PBE+U gives tetragonal Eu₂MnGa₈ [P4/mmm, no. 123] a unit cell volume (11 atoms) of 224.0 Å³. r²SCAN+rVV10 predicts that 1T-CoTe₂ has a unit cell volume (Z = 1) of 67.41 Å³. MEAM (force field) predicts that L12 Ni₃Co has a unit cell volume of 43.95 Å³, a number of formula units Z of 1 and a volume per atom of 10.99 Å³. DFT-PBEsol gives tetragonal MgAl₂GeN₄ [I4̄2m, no. 121] a unit cell volume (Z = 2) of 177.7 Å³. r²SCAN+D4+SOC gives orthorhombic HLuO₂ [Pmn2₁, no. 31] a unit cell volume of 86.17 Å³ and a number of atoms in the cell of 8. PET-OMat-S (machine-learned potential) gives tetragonal Pb₄CdS₅ [I4, no. 79] a unit cell volume (Z = 2) of 520.7 Å³. PET-OMat-S (machine-learned potential) gives orthorhombic Ni₂Ge [Pmmn, no. 59] a unit cell volume (6 atoms) of 72.42 Å³. revTPSS predicts that rock salt ScAs [Fm3̄m, no. 225] has a unit cell volume of 161.7 Å³ and a number of formula units Z of 4. DFT-r2SCAN gives monoclinic Ba₂PdAu₂ [C2/m, no. 12] a unit cell volume of 599.4 Å³ and a number of atoms in the cell of 20. HSEsol predicts that BeLi2Br4 [I-42m] has a unit cell volume of 359.1 Å³, a number of formula units Z of 2 and a volume per atom of 25.65 Å³. DFT-r2SCAN gives Sc3Ag2Ga3 [Cmcm] a unit cell volume of 606.7 Å³ and a number of atoms in the cell of 32. DFT-r2SCAN gives tetragonal Cs₂CaMgI₂Br₄ [I4/mmm, no. 139] a unit cell volume (Z = 2) of 744.5 Å³ and a volume per atom of 37.22 Å³. DFT-r2SCAN predicts that hexagonal ScAuGa [P6₃mc, no. 186] has a unit cell volume of 109.9 Å³, a number of formula units Z of 2 and a volume per atom of 18.31 Å³. r²SCAN+D3 predicts that LaB4 [P4/mbm] has a unit cell volume (20 atoms) of 222.0 Å³. DFT-r2SCAN predicts that orthorhombic Mg₂Ir₃Zn₃ [Amm2, no. 38] has a unit cell volume (16 atoms) of 237.7 Å³. SevenNet-l3i5 (machine-learned potential) gives BeSiP2 [R3m] a unit cell volume (hexagonal axes) of 200.5 Å³ and a number of formula units Z of 3. r²SCAN+rVV10 predicts that cubic Ca₃NF₃ [Pm3̄m, no. 221] has a unit cell volume of 108.1 Å³ and a number of atoms in the cell of 7. r²SCAN+rVV10 gives rhombohedral K₃La₃CeSe₈ [R3̄m, no. 166] a unit cell volume (hexagonal axes) of 1505 Å³ and a number of atoms in the cell of 45. DFT-PBE gives PtCoSi2 [Pmn21] a unit cell volume of 108.6 Å³, a number of formula units Z of 2 and a volume per atom of 13.58 Å³. DFT-HSE06 gives trigonal RbNaBe₂(BO₃)₂ [P3̄m1, no. 164] a unit cell volume (12 atoms) of 153.6 Å³ and a volume per atom of 12.80 Å³. MS-B86bl gives tetragonal HfSn₃O₈ [P422, no. 89] a unit cell volume (Z = 1) of 135.8 Å³. DFT-PBEsol predicts that cubic Mn₃GaN [Pm3̄m, no. 221] has a unit cell volume of 51.89 Å³, a number of atoms in the cell of 5 and a volume per atom of 10.38 Å³. r²SCAN+rVV10 predicts that monoclinic Hg₂Cd₂TeSe₃ [C2, no. 5] has a unit cell volume of 481.6 Å³, a number of formula units Z of 2 and a volume per atom of 30.10 Å³. r²SCAN+rVV10 predicts that beta-SrCN₂ [R3̄m, no. 166] has a unit cell volume (hexagonal axes) of 203.6 Å³ and a number of atoms in the cell of 12. rVV10 gives tetragonal Pb₂TiRuO₆ [P4/mmm, no. 123] a unit cell volume (Z = 1) of 126.8 Å³. SevenNet-l3i5 (machine-learned potential) predicts that Ba2BiTaO6 [C2/m] has a unit cell volume of 324.8 Å³ and a number of atoms in the cell of 20. DFT-PBE predicts that In8P5Sb3 [Pm] has a unit cell volume (16 atoms) of 479.9 Å³. DFT-r2SCAN gives tetragonal InVO₄ [I4₁/a, no. 88] a unit cell volume (24 atoms) of 264.0 Å³. DFT-r2SCAN predicts that NaTaO2 [P21/m] has a unit cell volume (8 atoms) of 88.96 Å³. SevenNet-0 (machine-learned potential) predicts that monoclinic AgAuNi₆In₂ [Cm, no. 8] has a unit cell volume of 285.3 Å³ and a number of formula units Z of 2. r²SCAN+rVV10 predicts that tetragonal Cs₂PtBrCl₅ [I4mm, no. 107] has a unit cell volume (18 atoms) of 533.9 Å³. PBE+D3(BJ) predicts that trigonal HfSeTe [P3m1, no. 156] has a unit cell volume (3 atoms) of 79.68 Å³.